Calculated properties

At the r2SCAN+rVV10 level, InTlRb2Se4 (space group I-4, no. 82) shows a principal component of the electric field gradient at the selenium site of -23.9 ×10²¹ V/m² and a quadrupole asymmetry parameter for selenium of 0.98.

According to r2SCAN, K2Y2Sb2S9 (space group Pba2) has a principal component of the electric field gradient at the potassium site of 0.37 ×10²¹ V/m², a quadrupole asymmetry parameter for potassium of 1, a K quadrupolar coupling constant CQ (absolute value) of 0.544 MHz, a highest ν_NQR(K) of 0.314 MHz, a principal component of the electric field gradient at the yttrium site of 2.24 ×10²¹ V/m² and a quadrupole asymmetry parameter for yttrium of 0.64.

At the r2SCAN+rVV10 level, Sn2InI5 (space group I4/mcm, no. 140) shows a principal component of the electric field gradient at the indium site of 0.78 ×10²¹ V/m², a quadrupole asymmetry parameter for indium of 0.00, an In quadrupolar coupling constant CQ (absolute value) of 14.5 MHz, a highest ν_NQR(In) of 2.42 MHz, a principal component of the electric field gradient at the tin site of 9.41 ×10²¹ V/m² and a quadrupole asymmetry parameter for tin of 0.59.

According to r2SCAN, Cu2Al (space group Cmcm) has a principal component of the electric field gradient at the aluminum site of -0.41 ×10²¹ V/m², a quadrupole asymmetry parameter for aluminum of 0.94, an Al quadrupolar coupling constant CQ (absolute value) of 1.46 MHz and a highest ν_NQR(Al) of 0.389 MHz.

According to r2SCAN, V2Nb2TiB6 (space group Cmmm, no. 65) has a principal component of the electric field gradient at the titanium site of 1.52 ×10²¹ V/m², a quadrupole asymmetry parameter for titanium of 0.73, a Ti quadrupolar coupling constant CQ (absolute value) of 9.06 MHz, a highest ν_NQR(Ti) of 1.83 MHz, a principal component of the electric field gradient at the niobium site of 2.24 ×10²¹ V/m² and a quadrupole asymmetry parameter for niobium of 0.24.

According to r2SCAN, Al7Ir5Ca6 (space group P63/mcm, no. 193) has a principal component of the electric field gradient at the calcium site of 1.29 ×10²¹ V/m², a quadrupole asymmetry parameter for calcium of 0.46, a Ca quadrupolar coupling constant CQ (absolute value) of 1.27 MHz and a highest ν_NQR(Ca) of 0.266 MHz.

According to r2SCAN, LiCN (space group Pnma, no. 62) has a principal component of the electric field gradient at the lithium site of -0.157 ×10²¹ V/m², a quadrupole asymmetry parameter for lithium of 0.08, a Li quadrupolar coupling constant CQ (absolute value) of 0.152 MHz, a highest ν_NQR(Li) of 0.076 MHz, a principal component of the electric field gradient at the carbon site of -8.54 ×10²¹ V/m² and a quadrupole asymmetry parameter for carbon of 0.07.

At the r2SCAN level, VTaLi2Se4 (space group P-6m2, no. 187) shows a principal component of the electric field gradient at the lithium site of -0.04 ×10²¹ V/m², a principal component of the electric field gradient at the tantalum site of -7.78 ×10²¹ V/m², a quadrupole asymmetry parameter for tantalum of 0.01, a Ta quadrupolar coupling constant CQ (absolute value) of 596 MHz, a highest ν_NQR(Ta) of 128 MHz and a principal component of the electric field gradient at the vanadium site of 3.14 ×10²¹ V/m².

At the r2SCAN level, PbZnYb (space group P63mc, no. 186) shows a principal component of the electric field gradient at the zinc site of 2.04 ×10²¹ V/m², a quadrupole asymmetry parameter for zinc of 0.00, a Zn quadrupolar coupling constant CQ (absolute value) of 6.01 MHz, a highest ν_NQR(Zn) of 1.80 MHz, a principal component of the electric field gradient at the lead site of 6.08 ×10²¹ V/m² and a quadrupole asymmetry parameter for lead of 0.00.

At the r2SCAN level, Fe3ScGe2 (space group P6/mmm, no. 191) shows a principal component of the electric field gradient at the scandium site of 0.27 ×10²¹ V/m², a quadrupole asymmetry parameter for scandium of 0.00, a Sc quadrupolar coupling constant CQ (absolute value) of 1.45 MHz, a highest ν_NQR(Sc) of 0.312 MHz, a principal component of the electric field gradient at the iron site of -2.43 ×10²¹ V/m² and a quadrupole asymmetry parameter for iron of 0.99.

At the r2SCAN level, PrOs4B4 (space group P42/n) shows a principal component of the electric field gradient at the boron site of 1.45 ×10²¹ V/m², a B quadrupolar coupling constant CQ (absolute value) of 1.43 MHz and a highest ν_NQR(B) of 0.732 MHz.

According to r2SCAN, Sr2HfPt4Ga3 (space group P-4m2) has a principal component of the electric field gradient at the strontium site of 2.04 ×10²¹ V/m², a quadrupole asymmetry parameter for strontium of 0.18, a Sr quadrupolar coupling constant CQ (absolute value) of 15.1 MHz, a highest ν_NQR(Sr) of 2.50 MHz and a quadrupole asymmetry parameter for hafnium of 0.00.

According to r2SCAN, Yb(SeO3)Cl (space group Pnma) has a principal component of the electric field gradient at the selenium site of -35.7 ×10²¹ V/m², a quadrupole asymmetry parameter for selenium of 0.16, a principal component of the electric field gradient at the chlorine site of 6.14 ×10²¹ V/m², a quadrupole asymmetry parameter for chlorine of 0.27, a Cl quadrupolar coupling constant CQ (absolute value) of 12.1 MHz and a highest ν_NQR(Cl) of 6.14 MHz.

According to r2SCAN, Ti3Ir3Ge2Si (space group P-62m) has a principal component of the electric field gradient at the titanium site of -1.15 ×10²¹ V/m², a quadrupole asymmetry parameter for titanium of 0.35, a Ti quadrupolar coupling constant CQ (absolute value) of 6.89 MHz, a highest ν_NQR(Ti) of 1.46 MHz and a quadrupole asymmetry parameter for germanium of 0.00.

According to r2SCAN, Ta3V2W3 (space group Immm) has a principal component of the electric field gradient at the vanadium site of -1.38 ×10²¹ V/m², a quadrupole asymmetry parameter for vanadium of 0.78, a V quadrupolar coupling constant CQ (absolute value) of 1.74 MHz and a highest ν_NQR(V) of 0.349 MHz.

According to r2SCAN, Cu2Mg4Y3 (space group C2/m, no. 12) has a principal component of the electric field gradient at the copper site of 2.55 ×10²¹ V/m², a quadrupole asymmetry parameter for copper of 0.94, a Cu quadrupolar coupling constant CQ (absolute value) of 13.6 MHz and a highest ν_NQR(Cu) of 7.71 MHz.

According to r2SCAN, GaZn2Au8 (space group C2/m, no. 12) has a principal component of the electric field gradient at the zinc site of 3.29 ×10²¹ V/m², a quadrupole asymmetry parameter for zinc of 0.12, a Zn quadrupolar coupling constant CQ (absolute value) of 9.70 MHz, a highest ν_NQR(Zn) of 2.90 MHz, a principal component of the electric field gradient at the gallium site of 7.86 ×10²¹ V/m² and a quadrupole asymmetry parameter for gallium of 0.95.

At the r2SCAN level, Hf3Ge (space group I-4) shows a principal component of the electric field gradient at the germanium site of 4.57 ×10²¹ V/m², a quadrupole asymmetry parameter for germanium of 0.42, a Ge quadrupolar coupling constant CQ (absolute value) of 21.7 MHz and a highest ν_NQR(Ge) of 3.56 MHz.

At the r2SCAN level, BaCuAs2 (space group Cmcm) shows a principal component of the electric field gradient at the barium site of 1.25 ×10²¹ V/m², a quadrupole asymmetry parameter for barium of 0.30, a Ba quadrupolar coupling constant CQ (absolute value) of 7.15 MHz, a highest ν_NQR(Ba) of 3.63 MHz, a principal component of the electric field gradient at the copper site of -0.60 ×10²¹ V/m² and a quadrupole asymmetry parameter for copper of 0.40.

According to r2SCAN+U, stillwellite (CeSiBO5) (space group P31, no. 144) has a principal component of the electric field gradient at the silicon site of 4.02 ×10²¹ V/m², a quadrupole asymmetry parameter for silicon of 0.96, a principal component of the electric field gradient at the boron site of 0.56 ×10²¹ V/m², a quadrupole asymmetry parameter for boron of 0.86, a B quadrupolar coupling constant CQ (absolute value) of 0.546 MHz and a highest ν_NQR(B) of 0.305 MHz.

At the r2SCAN level, Al8YLa3 (space group P3m1, no. 156) shows a principal component of the electric field gradient at the yttrium site of -0.20 ×10²¹ V/m² and a quadrupole asymmetry parameter for yttrium of 0.00.

According to r2SCAN, Fr2RuF6 (space group P-3m1) has a principal component of the electric field gradient at the francium site of 6.71 ×10²¹ V/m², a quadrupole asymmetry parameter for francium of 0.54, a principal component of the electric field gradient at the ruthenium site of 25.1 ×10²¹ V/m², a quadrupole asymmetry parameter for ruthenium of 0.09, a Ru quadrupolar coupling constant CQ (absolute value) of 280 MHz and a highest ν_NQR(Ru) of 83.8 MHz.

According to r2SCAN+rVV10, AgPdBaSb2 (space group P4/nmm, no. 129) has a principal component of the electric field gradient at the barium site of -0.30 ×10²¹ V/m², a quadrupole asymmetry parameter for barium of 0.00, a Ba quadrupolar coupling constant CQ (absolute value) of 1.70 MHz, a highest ν_NQR(Ba) of 0.848 MHz, a principal component of the electric field gradient at the palladium site of 1.02 ×10²¹ V/m² and a quadrupole asymmetry parameter for palladium of 0.00.

According to r2SCAN, Mo6NbHf (space group Amm2, no. 38) has a principal component of the electric field gradient at the hafnium site of -4.04 ×10²¹ V/m², a quadrupole asymmetry parameter for hafnium of 0.25, a Hf quadrupolar coupling constant CQ (absolute value) of 329 MHz, a highest ν_NQR(Hf) of 70.1 MHz, a principal component of the electric field gradient at the niobium site of -0.71 ×10²¹ V/m² and a quadrupole asymmetry parameter for niobium of 0.76.